Formula	Space group	Theory	Result
rhombohedral CaGa2P2	#166	DFT (r2SCAN)	electron mass (in the ab plane) 0.26 m_e; electron mass (along c) 1.3 m_e
tetragonal Cs2SrPu2O7	#139	DFT (r2SCAN)	electron mass (in the ab plane) 5.7 m_e
monoclinic Tl3BiS3	#11	r²SCAN+rVV10	electron mass (at 6° from the normal to the ab plane) 0.22 m_e; electron mass (along b) 0.50 m_e; electron mass (at 6° from a) 0.82 m_e
monoclinic C4H2Cl2N4O3	#14	r²SCAN+rVV10	electron mass (at 9° from the normal to the ab plane) 14 m_e
triclinic manganese sulphate (MnSO4)	#2	r²SCAN+U	electron mass (at 11° from b) 0.97 m_e; electron mass (at 20° from a) 1.6 m_e; electron mass (at 19° from the normal to the ab plane) 1.8 m_e
SrSn2F6	C2/c	DFT (r2SCAN)	electron mass (at 17° from the normal to the bc plane) 0.79 m_e; electron mass (along b) 1.1 m_e; electron mass (at 17° from c) 1.3 m_e
orthorhombic C10H13Br2N	#43	r²SCAN+rVV10	electron mass (along b) 4.0 m_e; electron mass (along c) 4.2 m_e; electron mass (along a) 10 m_e
RbK3P2O7	C2221	DFT (r2SCAN)	electron mass (along c) 0.56 m_e; electron mass (along b) 0.58 m_e; electron mass (along a) 0.60 m_e